Computed values

Formula & Space group & Theory & Result \\
\hline
tetragonal Nb$_{2}$Rh$_{2}$BiSb & No. 115 & HISS & density of states within about 0.4 eV of the Fermi energy 0.410 states/eV per atom; spin polarisation of the electronic states near the Fermi level 82.81 %; largest on-site spin moment 1.440 Bohr magnetons; excess enthalpy over a mechanical mixture of F$\bar{4}$3m NbRhSb and F$\bar{4}$3m NbRhBi -31.77 meV per atom \\
trigonal HfNb$_{3}$Ga$_{2}$C$_{2}$ & No. 156 & r²SCAN & intraband plasma frequency 3.49 eV; √⟨v_F²⟩ 4.45 ×10⁵ m/s; product of electrical resistivity ρ and carrier mean free path λ 19.4 ×10⁻¹⁶ Ω m²; ħω_p,min 2.66 eV; ħω_p (max) 3.84 eV; ρλ along the most favorable axis 16.8 ×10⁻¹⁶ Ω m² \\